According to r²SCAN+rVV10, Ba2Pd2Sb (barium palladium antimonide) (space group C2/c, No. 15) has an interband ε2 (3 eV) of 10 and an interband ε2 (5 eV) of 6.5.

At the r²SCAN level, FeRuRh2 intermetallic (space group P4/mmm, No. 123) shows an interband ε2 (0.5 eV) of 113, an interband ε2 (0.75 eV) of 111, an interband ε2 (1 eV) of 103, an interband ε2 (1.25 eV) of 91, an interband ε2 (1.5 eV) of 65 and an interband ε2 (2 eV) of 43.